DFT results

With DFT (r2SCAN), we obtain for SrCa₂CuF₈ (P1̄) a C24 of -12.4 GPa, a C25 of 0.1 GPa, a C26 of 2.1 GPa, a C34 of -1.0 GPa, a C35 of 1.9 GPa and a C36 of 2.4 GPa.
With DFT (r2SCAN), we obtain for LuRu3O9 (P21/m) a net magnetic moment μ of 0.00 μB per atom.
Calculations on BaIn₂Te₂S₂ (Cccm) with r2SCAN+rVV10 yield a highest phonon frequency ω_max of 321 cm-1, an arithmetic mean of the phonon frequencies of 134 cm-1, a Debye temperature θD from the average phonon frequency of 258 K, a width of the largest phonon bandgap of 33 cm-1, a zero-point vibrational energy (ZPVE) of 25.0 meV/atom and a specific heat at constant volume at 298 K of 0.243 kJ/(kg K).
Calculations on Rb₂LiMnBr₅ (Cmc2₁) with r2SCAN+U+rVV10 yield a 4p-projected electron count per Rb site in the occupied bands of 6.0, a Rb 4p-band center vs. VBM (occupied states) of -9.20 eV, a 3d-projected electron count per Mn site in the occupied bands of 5.2, a Mn 3d-band center vs. VBM (occupied states) of -3.14 eV, a 4p-projected electron count per Br site in the occupied bands of 5.7 and a Br 4p-band center vs. VBM (occupied states) of -1.39 eV.
With DFT (r2SCAN), we obtain for Ba₃Cu₂Ag₄ (C2/m) a worst-axis resistivity scaling figure of merit ρ0 × λ of 33.0 ×10⁻¹⁶ Ω m².
With DFT (r2SCAN), we obtain for Sr₂Ag₄Zn₅ (Fmmm) a real part of the dielectric function at 633 nm of -10 and an imaginary part of the dielectric function at 633 nm of 13.
Calculations on an O vacancy in Al₂MoO₆ (P4₂/mnm) (on the 8j site with fractional coordinates 0.3, 0.3, 0.33) with DD-RSH-CAM (remark: further charges may be stable) yield a trap level Et − Ev (+1/+2) of 2.52 eV and a trap depth Ec − Et (+1/+2) of 0.53 eV.
Calculations on BaGaSn (P6̄m2) with DFT (r2SCAN) yield a 5s-projected electron count per Sn site in the occupied bands of 1.3, a barycentre of the filled part of the Sn 5s band referenced to the Fermi energy of -7.95 eV, a 5p-projected electron count per Sn site in the occupied bands of 3.2 and a barycentre of the filled part of the Sn 5p band referenced to the Fermi energy of -2.71 eV.
With DFT (r2SCAN), we obtain for Ti₂Rh₂In (P4/mbm) a PDOS(EF) of titanium 3d orbitals per eV per atom of Ti of 1.13, a PDOS(EF) of rhodium 4d orbitals per eV per atom of Rh of 0.33, a PDOS(EF) of indium 5s orbitals per eV per atom of In of 0.041 and a PDOS(EF) of indium 5p orbitals per eV per atom of In of 0.44.
With rVV10, we obtain for C₇H₃F₂N (P2₁/m) (6 GPa) a CBM effective mass of 3.68 m_e.
With r2SCAN+U and HSE06, we obtain for CsCoF3 (C2/m) a ν of the strongest IR band of 312 cm-1, an integrated IR intensity (strongest peak) of 201 km/mol, a combined IR intensity of all vibrational modes of 963 km/mol and a maximum polar-mode LO frequency ωLO of 474 cm-1.
With r2SCAN+rVV10, we obtain for amorphous Ge22Sb22Te32Se24 (remark: a learned potential made the glass) a mean Z*_Ge of 2.25 e, a mean Z*_Sb of 2.81 e, a mean Z*_Se of -2.16 e and a mean Z*_Te of -1.82 e.